Compound	Symmetry	Method	Result
Ge2SiC	P3m1	DFT-PBEsol	cell volume V (Z = 1) 65.76 Å³
Nb6PdPt	I4/mmm	DFT (r2SCAN)	cell volume V 276.6 Å³; number of atoms in the cell 16; volume per atom 17.29 Å³
VIrSi	F-43m	DFT (r2SCAN)	unit-cell volume (Z = 4) 186.4 Å³
GaAlN2	P3m1	PET-MAD-S 1.6 (machine-learned potential)	unit cell volume 43.62 Å³; number of formula units Z 1; volume per atom 10.90 Å³
monoclinic LaBiPdS$_5$	P2$_1$	r²SCAN+rVV10	cell volume V 346.9 Å³; number of atoms in the cell 16
trigonal ordered TiPtS$_{0.5}$Se$_{3.5}$	P3m1	PBE+D3(BJ)	conventional cell volume (12 atoms) 245.0 Å³
CuAu-I Ga$_{0.5}$Al$_{0.5}$As	-	optPBE-vdW	volume of the conventional unit cell 95.56 Å³; number of atoms in the cell 4; volume per atom 23.89 Å³
L12 TaIr$_3$	Pm$\bar{3}$m	DFT (r2SCAN)	unit cell volume (4 atoms) 59.24 Å³